[rigid-ion Morse (force field)] CaTiGe2O7 (space group C2): volume of the conventional unit cell = 278.4 Å³, number of atoms in the cell = 22, volume per atom = 12.65 Å³
[PBEsol] CsCl-type YCu: cell volume (Z = 1) = 40.13 Å³
[BEEF-vdW] ordered Hf0.75Ti0.25S2 (space group R-3m): cell volume V (hexagonal axes, 36 atoms) = 855.8 Å³
[LDA] PbGeCO (space group P3m1): unit cell volume = 63.04 Å³, number of formula units Z = 1
[rev-vdW-DF2] ErSi2 (space group P6/mmm): unit cell volume = 55.44 Å³, number of formula units Z = 1
[MS0] SrTiPt (space group P4/nmm): unit cell volume (Z = 2) = 149.7 Å³, volume per atom = 24.95 Å³
[r2SCAN+rVV10] Sr2CoIrIn4 (space group Amm2): unit-cell volume (Z = 2) = 374.4 Å³
[PET-OMat-S (machine-learned potential)] Pt2Ru2GeSi3 (space group Pm): unit cell volume = 118.1 Å³, number of formula units Z = 1
[r2SCAN] TiRuIr2Si5 (space group P3m1): cell volume V = 140.0 Å³, number of atoms in the cell = 9
[PET-OMAD-S (machine-learned potential)] Zr4As3N (space group Pm-3m): unit cell volume = 143.8 Å³, number of formula units Z = 1, volume per atom = 17.98 Å³
[SevenNet-l3i5 (machine-learned potential)] SnSi4C2Ge3 (space group Cm): unit cell volume = 352.8 Å³, number of formula units Z = 2, volume per atom = 17.64 Å³
[LDA] VNbC2 (space group P-6m2) (remark: doubtful): volume of the conventional unit cell (4 atoms) = 40.07 Å³, volume per atom = 10.02 Å³
[r2SCAN] Ni2Ge (space group Pnma): unit cell volume (Z = 4) = 138.7 Å³
[PBEsol] NbCo (space group P-6m2): volume of the unit cell = 27.69 Å³, number of atoms in the cell = 2
[r2SCAN+U] KNa2Ni3O6 (space group Cm): cell volume = 251.0 Å³, number of atoms in the cell = 24
[r2SCAN] Cd4BeS5 (space group I-4): unit-cell volume (20 atoms) = 453.0 Å³, volume per atom = 22.65 Å³